DFT results

formula	space group	theory	remark	largest atom-resolved magnetic moment [μB]	volume magnetization μ0M [T]	energy change from FM to the most stable non-FM ordering [meV per magnetic atom]
monoclinic MnFeF₅	P2₁/c	r2SCAN+U	-	4.16	0.00	-83
tetragonal Mg₇NiO₈	P4/mmm	DFT (r2SCAN)	-	1.58	0.00	-143
Fe9O11(OH)4Br	P1	r2SCAN+U+rVV10	the magnetic order is undecided	3.97	0.17	-221
FeScSb2O6	Pcc2	r2SCAN+U+rVV10	-	3.88	0.00	-127